{"formula": "tetragonal Ge4NbNi2Zr", "sg": "P4mm", "xc": "r²SCAN", "absorption cross section per unit volume of a small sphere in water from 400 to 700 nm [μm²/μm³]": 12, "absorption cross section per unit volume of a small sphere in water from 700 to 1350 nm [μm²/μm³]": 4.1}
{"formula": "Os2B3", "sg": "P63/mmc", "xc": "r²SCAN", "absorption cross section per unit volume of a small sphere in water from 400 to 700 nm [μm²/μm³]": 9.1, "absorption cross section per unit volume of a small sphere in water from 700 to 1350 nm [μm²/μm³]": 8.7}
{"formula": "hexagonal As2BaIn2", "sg": "P6_3/mmc", "xc": "r²SCAN+rVV10", "absorption cross section per unit volume of a small sphere in water from 400 to 700 nm [μm²/μm³]": 5.7, "absorption cross section per unit volume of a small sphere in water from 700 to 1350 nm [μm²/μm³]": 0.89}
{"formula": "Sr2Cu3AuSn4", "sg": "P-4m2", "xc": "r²SCAN", "absorption cross section per unit volume of a small sphere in water from 400 to 700 nm [μm²/μm³]": 23, "absorption cross section per unit volume of a small sphere in water from 700 to 1350 nm [μm²/μm³]": 5.8}